Calculations on RbNa2AgBr4 (Cmcm) with r2SCAN+rVV10 shifted to the HSE06 gap yield a static refractive index n(0) of 1.75, an electronic contribution to the dielectric constant of 3.05, a n(589 nm) of 1.78, a long-wavelength Δn of 0.011, a birefringence Δn at 589 nm of 0.013 and an Abbe number Vd of 30. With r2SCAN shifted to the HSE06 gap, we obtain for Dy4Si3S12 (P21/c) a static refractive index n(0) of 2.33, an electronic contribution to the dielectric constant of 5.41, a n(589 nm) of 2.43, a long-wavelength Δn of 0.026, a birefringence Δn at 589 nm of 0.033 and an Abbe number Vd of 18. With r2SCAN shifted to the HSE06 gap, we obtain for InS (Pnnm) a static refractive index n(0) of 2.74, an electronic contribution to the dielectric constant of 7.50, a n(589 nm) of 3.06, a long-wavelength Δn of 0.324, a birefringence Δn at 589 nm of 0.576 and an absorption threshold for vertical transitions at α = 1 μm⁻¹ of 2.55 eV. With r2SCAN shifted to the HSE06 gap, we obtain for TmPb2SbO6 (C2/m) a static refractive index n(0) of 2.25, an electronic contribution to the dielectric constant of 5.08, a n(589 nm) of 2.33, a long-wavelength Δn of 0.012, a birefringence Δn at 589 nm of 0.012 and an Abbe number Vd of 22. Calculations on Cs2NbSCl5 (I4mm) with r2SCAN+rVV10 shifted to the HSE06 gap yield a static refractive index n(0) of 1.96, an electronic contribution to the dielectric constant of 3.83, a n(589 nm) of 2.04, a long-wavelength Δn of 0.180, a birefringence Δn at 589 nm of 0.239 and an Abbe number Vd of 13. Calculations on Zn2NBr (Pnma) with r2SCAN shifted to the HSE06 gap yield a static refractive index n(0) of 2.13, an electronic contribution to the dielectric constant of 4.53, a n(589 nm) of 2.20, a long-wavelength Δn of 0.048, a birefringence Δn at 589 nm of 0.048 and an Abbe number Vd of 22. With r2SCAN+U shifted to the HSE06 gap, we obtain for FeTlF3 (Cmmm) a static refractive index n(0) of 1.82, an electronic contribution to the dielectric constant of 3.32, a n(589 nm) of 1.86, a long-wavelength Δn of 0.014, a birefringence Δn at 589 nm of 0.015 and an Abbe number Vd of 32. Calculations on In2FeK3O6 (C2/m) with r2SCAN+U shifted to the HSE06 gap yield a static refractive index n(0) of 1.91, an electronic contribution to the dielectric constant of 3.65, a n(589 nm) of 1.96, a long-wavelength Δn of 0.106, a birefringence Δn at 589 nm of 0.124 and an Abbe number Vd of 24. With r2SCAN shifted to the HSE06 gap, we obtain for PdPr2RaO5 (P4/mbm) a static refractive index n(0) of 2.17, an electronic contribution to the dielectric constant of 4.69, a n(589 nm) of 2.22, a long-wavelength Δn of 0.058, a birefringence Δn at 589 nm of 0.072 and an Abbe number Vd of 28. Calculations on K3I2Br (P-3m1) with r2SCAN shifted to the HSE06 gap with spin–orbit coupling yield a static refractive index n(0) of 1.69, an electronic contribution to the dielectric constant of 2.87, a n(589 nm) of 1.73, a long-wavelength Δn of 0.002, a birefringence Δn at 589 nm of 0.003 and an Abbe number Vd of 29. Calculations on Bi2Ca2O5 (P21/c) with r2SCAN shifted to the HSE06 gap yield a static refractive index n(0) of 2.22, an electronic contribution to the dielectric constant of 4.93, a n(589 nm) of 2.33, a long-wavelength Δn of 0.157, a birefringence Δn at 589 nm of 0.217 and an Abbe number Vd of 14. Calculations on Y4Si3S12 (R3c) with r2SCAN shifted to the HSE06 gap yield a static refractive index n(0) of 2.48, an electronic contribution to the dielectric constant of 6.13, a n(589 nm) of 2.60, a long-wavelength Δn of 0.015, a birefringence Δn at 589 nm of 0.014 and an Abbe number Vd of 16. With r2SCAN shifted to the HSE06 gap, we obtain for RbClF2 (P63/mmc) a static refractive index n(0) of 1.48, an electronic contribution to the dielectric constant of 2.18, a n(589 nm) of 1.49, a long-wavelength Δn of 0.345, a birefringence Δn at 589 nm of 0.371 and an Abbe number Vd of 43. Calculations on AlMgRbF6 (Imma) with r2SCAN shifted to the HSE06 gap yield a static refractive index n(0) of 1.38, an electronic contribution to the dielectric constant of 1.89, a n(589 nm) of 1.38, a long-wavelength Δn of 0.004, a birefringence Δn at 589 nm of 0.004 and an Abbe number Vd of 130. Calculations on ErDySe2Br2 (Pmm2) with r2SCAN+rVV10 shifted to the HSE06 gap yield a static refractive index n(0) of 2.23, an electronic contribution to the dielectric constant of 4.95, a n(589 nm) of 2.34, a long-wavelength Δn of 0.187, a birefringence Δn at 589 nm of 0.255 and an Abbe number Vd of 14. Calculations on VRa2Cl6 (P21/c) with r2SCAN+U+rVV10 shifted to the HSE06 gap yield a static refractive index n(0) of 1.85, an electronic contribution to the dielectric constant of 3.42, a n(589 nm) of 1.88, a long-wavelength Δn of 0.003, a birefringence Δn at 589 nm of 0.003 and an Abbe number Vd of 42.